ferroelectric LiTaO3 | DFT-PBE | volume of the conventional unit cell (hexagonal axes, 30 atoms) 326.4 Å³ | volume per atom 10.88 Å³
YWN2 in Pnma | r2SCAN+rVV10 | volume of the conventional unit cell 190.2 Å³ | number of atoms in the cell 16
CsKVF7 in Pmmn | DFT-r2SCAN | volume of the conventional unit cell (Z = 2) 343.2 Å³
La2Sc2N3F3 in Pm | DFT-r2SCAN | volume of the conventional unit cell 152.1 Å³ | number of atoms in the cell 10 | volume per atom 15.21 Å³
BaLu11Ir12 in P4/mmm | DFT-r2SCAN | volume of the conventional unit cell (Z = 1) 457.9 Å³
W3VC4 in Cmm2 | DFT-r2SCAN | volume of the conventional unit cell 162.1 Å³ | number of atoms in the cell 16
CsLiHgS2 in I-4m2 | DFT-r2SCAN | volume of the conventional unit cell (Z = 2) 260.3 Å³
Al7P2As3Bi2 in R3m | PET-OMat-S (machine-learned potential) | volume of the conventional unit cell (hexagonal axes) 1057 Å³ | number of formula units Z 3
Ta2W2Cu in I4/mmm | MS-B86bl | volume of the conventional unit cell 157.9 Å³ | number of atoms in the cell 10
YInH6O6 in P-6 | DFT-PBEsol | volume of the conventional unit cell 117.2 Å³ | number of atoms in the cell 14
BaSnO2 in P4mm | DFT-r2SCAN | volume of the conventional unit cell (Z = 1) 74.42 Å³ | volume per atom 18.61 Å³
PdSnSe4 in P2_1/c | r2SCAN+rVV10 | volume of the conventional unit cell (12 atoms) 285.2 Å³
SiO2 in Ima2 | non-SCC DFTB (tight binding) | volume of the conventional unit cell (Z = 8) 402.6 Å³
Ga4B3Sb7 in R3m | DFT-PBEsol | volume of the conventional unit cell (hexagonal axes, Z = 3) 996.9 Å³
Sn6Ge5Si in P3m1 | DFT-PBEsol | volume of the conventional unit cell 339.3 Å³ | number of formula units Z 1
LuNiIrB in C2 | DFT-PBE | volume of the conventional unit cell (Z = 6) 343.2 Å³
Mg2ZnO3 in I4/mmm | rigid-ion Morse (force field) | volume of the conventional unit cell (Z = 2) 112.4 Å³
WCl4 in P-1 | r2SCAN+U+rVV10 | volume of the conventional unit cell (5 atoms) 122.7 Å³ | volume per atom 24.54 Å³
AgGaCl4 in I-4 | DFT-PBEsol | volume of the conventional unit cell (Z = 2) 338.5 Å³
Cu2MnGeS4 in I-42m | SevenNet-0 (machine-learned potential) | volume of the conventional unit cell 308.4 Å³ | number of formula units Z 2
LuCuNiO4 in C2/c | PBE+U | volume of the conventional unit cell (28 atoms) 300.4 Å³ | volume per atom 10.73 Å³
AlB2-type ZrB2 | PET-OMat (a learned potential that was trained on PBE), at its own relaxed structure and not DFT's | volume of the conventional unit cell 30.90 Å³ | number of formula units Z 1
Fe2CoSi in P-43m | DFT-r2SCAN | volume of the conventional unit cell 174.2 Å³ | number of atoms in the cell 16
Cd3ZnSe3Te in Pm | HISS | volume of the conventional unit cell (8 atoms) 227.7 Å³
Pd4In3Sn in Im-3m | DFT-r2SCAN | volume of the conventional unit cell 282.7 Å³ | number of formula units Z 2
InWO4 in Cmmm | r2SCAN+U | volume of the conventional unit cell 145.3 Å³ | number of formula units Z 2 | volume per atom 12.11 Å³
Ga4GeS8 in C2/m | PBE+D3(BJ) | volume of the conventional unit cell 539.9 Å³ | number of atoms in the cell 26 | volume per atom 20.76 Å³
CaMg3Rh4N4 in I-42m | DFT-PBEsol | volume of the conventional unit cell 328.2 Å³ | number of formula units Z 2
NaErO2 in C2/c | DFT-r2SCAN | volume of the conventional unit cell (32 atoms) 419.2 Å³
SrGa2AsPO7 in R3 | DFT-PBEsol | volume of the conventional unit cell (hexagonal axes, 36 atoms) 571.7 Å³ | volume per atom 15.88 Å³
RbNaFeCl4 in P21 | r2SCAN+U+rVV10 | volume of the conventional unit cell (14 atoms) 375.9 Å³
CrAl3 in I4/mmm | DFT-r2SCAN | volume of the conventional unit cell (Z = 2) 117.6 Å³ | volume per atom 14.70 Å³